First-principles data

Ag6CdHg2S6Se6Sn3 (P1) | DFT (PBEsol) | cell volume (24 atoms): 613.6 Å³ | volume per atom: 25.57 Å³
LiMnPO4 (R-3) | DFT (PBE) (remark: not the ground state) | volume of the conventional unit cell (hexagonal axes, Z = 6): 511.0 Å³
CsCl-type MoTa | optB88-vdW | cell volume: 33.68 Å³ | number of formula units Z: 1 | volume per atom: 16.84 Å³
LaAu2AlO4 (C2/m) | DFT (r2SCAN) | unit-cell volume: 238.7 Å³ | number of formula units Z: 2 | volume per atom: 14.92 Å³
Cl6MgNaTi (C2/c) | r2SCAN+U | conventional cell volume: 856.8 Å³ | number of formula units Z: 4 | volume per atom: 23.80 Å³
TiAuAl2 (P4/mmm) | r2SCAN+SOC | unit cell volume: 62.61 Å³ | number of atoms in the cell: 4 | volume per atom: 15.65 Å³
Co5Al4Pb (P4/mmm) | DFT (PBEsol) | unit cell volume: 123.6 Å³ | number of formula units Z: 1
BiGa2InO6 (R3) | DFT (PBE) | conventional cell volume (hexagonal axes, 30 atoms): 372.7 Å³
Ge2Hf2LiNa (P-4m2) | DFT (PBE) | volume of the conventional unit cell (6 atoms): 114.1 Å³
RuTc3 (P6_3/mmc) | DFT (r2SCAN) | volume of the conventional unit cell: 112.1 Å³ | number of atoms in the cell: 8 | volume per atom: 14.01 Å³
rock-salt SeSn (Fm-3m) | hybrid DFT (HSE06) | conventional cell volume (8 atoms): 216.1 Å³
GdPb3 (Pm-3m) | DFT (PBE) | unit-cell volume (Z = 1): 118.5 Å³
Al9ScZr2 (P-3m1) | DFT (PBEsol) | conventional cell volume (Z = 1): 202.7 Å³
HgMg2SSe3Zn (Pm) | DFT (PBEsol) | conventional cell volume: 199.5 Å³ | number of atoms in the cell: 8 | volume per atom: 24.94 Å³
Ge3Si3Y10 (P-62m) | DFT (PBE) | unit cell volume: 398.9 Å³ | number of formula units Z: 1
AgNi2Sb (Fm-3m) | DFT (LDA) | unit-cell volume (Z = 4): 221.2 Å³
D019 SnTi3 (P6_3/mmc) | DFT (PBEsol) | cell volume V (8 atoms): 138.7 Å³ | volume per atom: 17.34 Å³
NbTaSi2 (Pmm2) | DFT (PBEsol) | cell volume (4 atoms): 62.54 Å³ | volume per atom: 15.63 Å³
orthorhombic CoSe2 | DFT (PBEsol) | volume of the conventional unit cell (6 atoms): 98.58 Å³
AgIn4Ti2 (I4/mmm) | DFT (r2SCAN) | cell volume V (Z = 2): 305.1 Å³
C4GeHf5 (P6_3/mmc) | DFT (PBE) | cell volume V (Z = 2): 279.6 Å³
B4CaMo (P6/mmm) | r2SCAN-L | unit cell volume (Z = 1): 60.21 Å³ | volume per atom: 10.03 Å³
AuBrI5Na2Y (P1) | DFT (PBEsol) | unit cell volume: 362.3 Å³ | number of formula units Z: 1
CNiRh2Zn (P4/mmm) | DFT (LDA) | unit cell volume (5 atoms): 57.87 Å³